At the r2SCAN, intrinsic part, bands filled at 300 K level, NbTe5 in Cmcm shows a spin Hall conductivity in r2SCAN with the spin along its own flow of 127 ħ/e S/cm and a spin Hall conductivity in r2SCAN of 179 ħ/e S/cm.